Simulation summary

Crystal & Space group & System & Method & Remark & Result \\
\hline
AuBaSc & #129 & (101) slab, d_slab = 12.1 Å & r2SCAN meta-GGA & - & work function 2.99 eV \\
Zn3HgSSeTe2 & Fmm2 & - & Stillinger-Weber (force field) & - & shear modulus (Hill average) 25.90 GPa; Young's modulus (Hill average) 68.86 GPa; highest zone-centre vibration of the computed cell 412.4 cm⁻¹; energy of mixing from Zn4SSeTe2 and Hg4SSeTe2 in the P-4m2 structure 7.029 meV/atom; Poisson's ratio (Hill average) 0.330; longitudinal speed of sound in a polycrystal 4.092 km/s \\
Al3Fe4Si & #123 & - & r2SCAN meta-GGA & - & rms displacement along one axis at 0 K (Fe) 0.040 Å; rms displacement along one axis at 0 K (Al) 0.047 Å; rms displacement along one axis at 0 K (Si) 0.044 Å \\
AuMg4 & #87 & - & r2SCAN meta-GGA & - & electrons per atom (filled shells, Au 5d) 9.8; band centre from the Fermi level (filled shells, Au 5d) -5.32 eV \\
Sc2TiNbO7 & Cm & - & vdW-DF-cx & doubtful: it includes the strain energy of another functional's geometry & energy of formation -3.29 eV per atom \\
CuPbSm & #186 & - & HSE06 hybrid DFT & - & undoped Seebeck coefficient (a, 300 K) -12 μV/K; undoped Seebeck coefficient (a, 600 K) -20 μV/K; undoped Seebeck coefficient (a, 900 K) -24 μV/K; undoped Seebeck coefficient (c, 300 K) -17 μV/K; undoped Seebeck coefficient (c, 600 K) -32 μV/K; undoped Seebeck coefficient (c, 900 K) -42 μV/K \\
Ga4AlN2As3 & R3m & +2% uniaxial strain along [1-100], other dimensions held & SevenNet-l3i5 (machine-learned potential) & - & energy relative to the unstrained cell 2.137 meV/atom; uniaxial stress, positive in tension 1.722 GPa \\
Ca2IrPt3 & #166 & - & r2SCAN+SOC & - & density of states within about 0.2 eV of the Fermi level 0.403 states/eV per atom \\